ZnGeSn2O6 (R3), Al substituting for Zn, 1 in 4; r2SCAN (remark: doubtful: the cells may differ in a second way, such as a distortion that only some of them made, so their differences needn't come from the stated change); per-atom volume change ΔV/V0 1.307 %